compound & symmetry & system & method & remark & E$_{form}$ [eV] \\
\hline
tetragonal Au$_{12}$AgZn$_{3}$ & P4/mmm & neutral interstitial gold, 32-atom cell, from the pure elements & r2SCAN & - & 2.33 \\
monoclinic In$_{2}$GaP$_{2}$As & Cm & neutral arsenic-on-indium antisite (next to 1 As and 3 P), 36-atom cell, from the pure elements & PBEsol & - & 1.82 \\
triclinic BaRh$_{2}$Si$_{9}$ & P-1 & neutral hydrogen in an interstitial position, 48-atom cell, from the pure elements & HSE06 & doubtful: it includes the strain energy of another functional's geometry & 0.66 \\
TaWS$_{2}$Se$_{2}$ & - & neutral selenium monovacancy (next to 1 Ta and 2 W) in a sheet, 36-atom cell, from the pure elements & HSE06 & doubtful: it includes the strain energy of another functional's geometry & 2.68 \\